DFT results

1. Cs<sub>2</sub>SnBr<sub>2</sub>F<sub>2</sub> (Pnma): r2SCAN+rVV10 shear modulus 5 GPa, Young's modulus 14 GPa
2. BaAu<sub>2</sub>Al (Pnma): r2SCAN shear modulus 19.6 GPa, Young's modulus 53.0 GPa, Poisson ratio 0.35, density 9.28 g/cm³, hydrostatic bulk modulus 60.1 GPa, universal anisotropy index 0.86
3. ordered MgTe<sub>0.5</sub>S<sub>0.5</sub> (I-42d): r2SCAN+rVV10 shear modulus 16.5 GPa, Young's modulus 44.4 GPa, Poisson ratio 0.35, density 3.16 g/cm³, hydrostatic bulk modulus 48.6 GPa, universal anisotropy index 1.3
4. VW4Ir5 (P4/mmm): r2SCAN shear modulus 194 GPa, Young's modulus 490 GPa, Poisson ratio 0.26, density 19.8 g/cm³, hydrostatic bulk modulus 343 GPa, universal anisotropy index 0.71
5. Bi<sub>2</sub>MgHfO<sub>6</sub> (R3): r2SCAN shear modulus 37.6 GPa, Young's modulus 98.6 GPa, Poisson ratio 0.31, density 8.78 g/cm³, hydrostatic bulk modulus 84.1 GPa, universal anisotropy index 3.0
6. V<sub>6</sub>Mn<sub>5</sub>Ir (Immm): r2SCAN shear modulus 87.1 GPa, Young's modulus 208 GPa, Poisson ratio 0.19, density 7.89 g/cm³, hydrostatic bulk modulus 113 GPa, universal anisotropy index 0.06
7. Ti<sub>2</sub>TaZn<sub>3</sub> (P4/mmm): r2SCAN shear modulus 74.9 GPa, Young's modulus 189 GPa, Poisson ratio 0.26, density 8.45 g/cm³, hydrostatic bulk modulus 133 GPa, universal anisotropy index 1.2
8. ordered LaSb<sub>0.75</sub>As<sub>0.25</sub> (Cmmm): r2SCAN+rVV10 shear modulus 35.7 GPa, Young's modulus 89.4 GPa, Poisson ratio 0.25, density 6.18 g/cm³, hydrostatic bulk modulus 60.1 GPa, universal anisotropy index 1.3
9. CaZnMnF<sub>6</sub> (P-31c): r2SCAN+U shear modulus 32.3 GPa, Young's modulus 86.1 GPa, Poisson ratio 0.33, density 3.89 g/cm³, hydrostatic bulk modulus 80.5 GPa, universal anisotropy index 0.94
10. LaY2CoNiZnSi5S (Pmmn): r2SCAN shear modulus 62 GPa, Young's modulus 157 GPa
11. Rh2ZnSi (P4/mmm): r2SCAN shear modulus 79.0 GPa, Young's modulus 210 GPa, Poisson ratio 0.33, density 9.58 g/cm³, hydrostatic bulk modulus 204 GPa, universal anisotropy index 1.0
12. LiGe3P3 (Pmc21): r2SCAN shear modulus 23.6 GPa, Young's modulus 58.7 GPa, Poisson ratio 0.24, density 3.64 g/cm³, hydrostatic bulk modulus 35.1 GPa, universal anisotropy index 2.4
13. Ni<sub>3</sub>Cu (R-3m): r2SCAN shear modulus 91.9 GPa, Young's modulus 240 GPa, Poisson ratio 0.30, density 9.28 g/cm³, hydrostatic bulk modulus 204 GPa, universal anisotropy index 1.0
14. Ag10Te (Cmcm): r2SCAN+rVV10 shear modulus 24 GPa, Young's modulus 67 GPa
15. La4AlSn3 (Pmm2): r2SCAN shear modulus 31.4 GPa, Young's modulus 79.5 GPa, Poisson ratio 0.27, density 6.15 g/cm³, hydrostatic bulk modulus 57.2 GPa, universal anisotropy index 1.0
16. CrSn<sub>2</sub>F<sub>6</sub> (P-1): r2SCAN+U+rVV10 shear modulus 14.2 GPa, Young's modulus 35.4 GPa, Poisson ratio 0.25, density 4.83 g/cm³, hydrostatic bulk modulus 23.2 GPa, universal anisotropy index 1.9